{"compound": "CrMoO6", "space_group": "P4/mmm", "method": "DFT-PBEsol", "conventional cell volume [Å³]": 101.1, "number of formula units Z": 1, "volume per atom [Å³]": 12.63}
{"compound": "AgCl3Mg", "space_group": "R-3", "method": "DFT-HSE06", "unit cell volume (hexagonal axes) [Å³]": 681.9, "number of atoms in the cell": 30, "volume per atom [Å³]": 22.73}
{"compound": "SrHfZr2N4", "space_group": "R3m", "method": "DFT-r2SCAN", "unit-cell volume (hexagonal axes, 24 atoms) [Å³]": 314.2, "volume per atom [Å³]": 13.09}
{"compound": "FLi", "space_group": "Fm-3m", "method": "DFT-r2SCAN", "cell volume V (Z = 4) [Å³]": 64.63}
{"compound": "AlInP2", "space_group": "P3m1", "method": "DFT-r2SCAN", "volume of the unit cell [Å³]": 91.90, "number of formula units Z": 1}
{"compound": "Al2O3", "space_group": "Pbcn", "method": "DFT-r2SCAN", "unit cell volume [Å³]": 166.4, "number of formula units Z": 4}
{"compound": "Cr2F6Sr", "space_group": "P-31m", "method": "r2SCAN+rVV10", "unit cell volume (Z = 1) [Å³]": 131.9, "volume per atom [Å³]": 14.66}
{"compound": "MgS4Zn3", "space_group": "P-43m", "method": "DFT-PBEsol", "unit-cell volume [Å³]": 160.1, "number of formula units Z": 1}
{"compound": "InGa3Sb4", "space_group": "I-42m", "method": "PET-OMAD-S+D3(BJ) (machine-learned potential)", "volume of the conventional unit cell (16 atoms) [Å³]": 462.1}
{"compound": "Cu3Pt", "space_group": "Pm-3m", "method": "EAM (force field)", "cell volume [Å³]": 47.19, "number of formula units Z": 1}
{"compound": "Ge3Mg2O8", "space_group": "C2/m", "method": "DFT-r2SCAN", "volume of the unit cell (Z = 2) [Å³]": 268.8}
{"compound": "GaSe2", "space_group": "P-1", "method": "r2SCAN+D4", "volume of the unit cell (6 atoms) [Å³]": 155.4}